DFT results

Crystal; Space group; Theory; Result
ZnGa₂GeO₆; P4/mmm; PBEsol; cell volume V (Z = 1) 107.3 Å³
Sc₂Mg₂Ni; I4/mmm; r2SCAN; "cell volume V 201.0 Å³; number of formula units Z 2"
Co₃NTe; Fd3̄m; PBEsol; cell volume V (Z = 16) 966.4 Å³
AgCo7Au8O16; P-3m1; r2SCAN+U; cell volume V (Z = 1) 362.9 Å³
PbZnTe2; P3m1; PET-OMAD-S+D3(BJ) (machine-learned potential); cell volume V (Z = 2) 250.3 Å³
fluorite-type AuGa₂; -; PBEsol; cell volume V (12 atoms) 225.6 Å³
KFeF6; R-3; r2SCAN; cell volume V (hexagonal axes, Z = 3) 320.8 Å³
Hf₂PdN; R3̄m; r2SCAN; "cell volume V (hexagonal axes) 182.6 Å³; number of atoms in the cell 12; volume per atom 15.21 Å³"